NbFe2 in Fd-3m, no spin by LAK (remark: doubtful: it includes the strain energy of another functional's geometry) → energy relative to the ferromagnetically initialized state 667.4 meV per Fe atom
BaFeSbO6 in P312, no spin by OFR2 (remark: doubtful: it includes the strain energy of another functional's geometry) → energy relative to the ferromagnetically initialized state 1162 meV per Fe atom